NdRuAsO(100) (P4/nmm, tetragonal), 4.0 Å thick film; PBEsol+SOC; magnetic moment 0.72 μ_B/atom
Rb2ZnSe2 (Ibam, orthorhombic); r²SCAN+rVV10; average net Bader charge per Rb atom 0.79 e; average net Bader charge per Zn atom 0.75 e; average net Bader charge per Se atom -1.17 e